## PtRu7 [P4/mmm, #123]
DFT (LDA) results
remark: another spin order may be lower
total magnetic moment per formula unit: 1.85 μB